First-principles data

Q: What does vdW-DF3-opt1 give for PdCd intermetallic (Pmma, #51)?
A: The volume of the conventional unit cell is 66.87 Å³ and the number of atoms in the cell is 4.

Q: What does DFT (PBE) give for tin niobium germanide (SnNbGe$_2$) (P-4m2, #115)?
A: The volume of the conventional unit cell is 112.6 Å³ and the number of atoms in the cell is 4.

Q: What does DFT (PBE) give for HfVO4 (P-4m2)?
A: The volume of the conventional unit cell (6 atoms) is 62.47 Å³.

Task: estimate the vdW-DF-C09 result for Ru2CoNiSi8 (R3m).
Answer: volume of the conventional unit cell (hexagonal axes, Z = 3) 506.1 Å³ and volume per atom 14.06 Å³